Calculated properties

Compound	Symmetry	Case	Theory	Result
C₁₅Mn₅Sc₁₂	No. 189	-	r2SCAN	average Sc Bader charge 1.71 e; average Mn Bader charge 0.41 e; average C Bader charge -1.50 e
La₄SrZn₅	No. 123	-	r2SCAN	nearest-neighbour La–Zn distance 3.21 Å; nearest-neighbour Sr–Zn distance 3.39 Å
LaMgOY₂	No. 123	-	r2SCAN	400–700 nm absorption cross section per volume of a sphere in water in the small-particle limit 23 μm²/μm³; 700–1350 nm absorption cross section per volume of a sphere in water in the small-particle limit 6.4 μm²/μm³
chalcopyrite AlAs₂Ga	No. 122	Mg replacing Ga (MgGa)	r2SCAN with HSE06 band edges	(0/−) CTL above the VBM 0.05 eV; (0/−) CTL below the CBM 2.03 eV